First-principles data

Q: What does r2SCAN+rVV10 give for TiHfOx glass (Ti:Hf = 77:23) (remark: a learned potential made the glass)?
A: The high-frequency dielectric constant ε∞ is 5.38 and the static dielectric constant (electronic + ionic) is 31.2.

Task: estimate the r2SCAN+rVV10 result for amorphous Al62B32Mg6 oxide (remark: a learned potential made the glass).
Answer: high-frequency dielectric constant ε∞ 2.62 and static dielectric constant (electronic + ionic) 7.47

Q: What does r2SCAN+rVV10 give for Al₀.₅₂Ta₀.₁₈Ti₀.₁₇Si₀.₁₃O₁.₈₃ glass (remark: a learned potential made the glass)?
A: The high-frequency dielectric constant ε∞ is 3.45 and the static dielectric constant (electronic + ionic) is 10.9.

Task: estimate the r2SCAN+rVV10 result for amorphous Sn58Zn27W15 oxide (remark: a learned potential made the glass).
Answer: high-frequency dielectric constant ε∞ 4.23 and static dielectric constant (electronic + ionic) 15.4

Q: What does r2SCAN+rVV10 give for amorphous Al52Hf32Si16 oxynitride with 10% N (remark: a learned potential made the glass)?
A: The high-frequency dielectric constant ε∞ is 3.50 and the static dielectric constant (electronic + ionic) is 12.0.

Q: What does r2SCAN+rVV10 give for silicon magnesium oxynitride glass (Si₀.₆₃Mg₀.₃₇O₀.₉₉₂N₀.₄₂₅) (remark: a learned potential made the glass)?
A: The high-frequency dielectric constant ε∞ is 2.95 and the static dielectric constant (electronic + ionic) is 7.85.

Q: What does r2SCAN+rVV10 give for amorphous B45Si32Zr23 oxynitride with 20% N (remark: a learned potential made the glass)?
A: The high-frequency dielectric constant ε∞ is 3.14 and the static dielectric constant (electronic + ionic) is 8.21.

Q: What does r2SCAN+rVV10 give for tin indium gallium oxide glass (In/(Sn+In+Ga) = 0.25, Ga/(Sn+In+Ga) = 0.1) (remark: a learned potential made the glass)?
A: The high-frequency dielectric constant ε∞ is 4.36 and the static dielectric constant (electronic + ionic) is 15.5.

Q: What does r2SCAN+rVV10 give for amorphous In53Sn34Ga13 oxide (remark: a learned potential made the glass)?
A: The high-frequency dielectric constant ε∞ is 4.29 and the static dielectric constant (electronic + ionic) is 15.8.